Bi2AlLiCs2 (space group Ibam) by r²SCAN+rVV10 -> bismuth electric field gradient (Vzz) -32.1 ×10²¹ V/m², asymmetry parameter of the electric field gradient at Bi 0.10, Bi quadrupolar coupling magnitude 327 MHz, highest nuclear quadrupole resonance frequency of bismuth 54.5 MHz
Ga2Pt2ScSr (space group P-3m1) by PBEsol -> electron-phonon resistivity at 300 K 24 micro-ohm cm
AuMg (111) surface (space group P42/mmc) by r²SCAN -> surface energy 0.9 J m-2
K2TlTe2 (space group Ibam) by r²SCAN+rVV10 -> density of states at the Fermi level with spin-orbit coupling 0.35 per eV per atom
GaSiO3 (space group I41/a) by r²SCAN -> formation energy -2.4 eV/atom
Au2MgF8 (001) surface (space group C2/m), AuF4 termination above Mg by r²SCAN+rVV10 -> cleavage energy Ecl 24.8 meV/Å^2, isotropic surface stress f (tensile positive) -0.2 N/m
Hf3Ba4O10 (space group I4/mmm), nitrogen dopant on an oxygen site, 4c position, (x, y, z) = (0, 0.5, 0), growth chemical potentials minimizing the defect's E_form by r²SCAN with HSE06 band edges -> formation energy in the 0 charge state with the Fermi level at the valence band maximum 1.75 eV, formation energy in the -1 charge state with the Fermi level at the valence band maximum 3.83 eV
CsAgPt3Se4 (space group P6/mmm) by r²SCAN+rVV10 -> formation energy -0.5 eV/atom
ZnP2S6 (space group C2/c) by r²SCAN -> B/G ratio 1.44, longitudinal speed of sound 4.53 km/s, transverse speed of sound 2.72 km/s, mean sound speed 3.01 km/s, Debye temperature 319 K, minimum lattice thermal conductivity 0.70 W/m-K
Ca11C2N10 (space group P42/mnm), at a temperature of 300 K by r²SCAN -> 100 × F_cubic/F_harmonic at classical thermal displacements 17, 100 × κC/(κP + κC) 32
aragonite (calcium carbonate) by r²SCAN -> average net Bader charge per Ca atom 1.67 e, average net Bader charge per C atom 2.34 e, average net Bader charge per O atom -1.34 e
Ag2In6Sn (space group C2/m), 119Sn Mössbauer spectrum by r²SCAN -> Sn IS vs. CaSnO3 or SnO2 2.38 mm/s, quadrupole splitting (QS) at the Sn site -0.84 mm/s, tin electric field gradient (Vzz) 10.0 ×10²¹ V/m², asymmetry parameter of the electric field gradient at Sn 0.33
FeNbTe2 (space group P3m1) by r²SCAN+rVV10 -> compression modulus 42 GPa
YbO2H2Cl (space group Pnma), at a temperature of 300 K by r²SCAN+rVV10 -> 100 × F_cubic/F_harmonic at classical thermal displacements 17
europium(II) bromide (space group P-3m1) by r²SCAN+rVV10 shifted to the HSE06 gap -> direct absorption edge (α = 1 μm⁻¹) 3.29 eV, calculated offset of the absorption onset above the band gap 0.11 eV, direct absorption edge (α = 10 μm⁻¹) 3.54 eV, α_direct at λ = 589 nm 0.00 per μm, ideal solar conversion efficiency of a 0.5 micron thick PV cell without phonon-assisted absorption 2.2 %
PbCs4Ge3Br12 (space group Im-3m) by r²SCAN+rVV10 -> asymmetry parameter of the electric field gradient at Ge 0.00, Ge quadrupolar coupling magnitude 9.24 MHz, highest nuclear quadrupole resonance frequency of germanium 1.54 MHz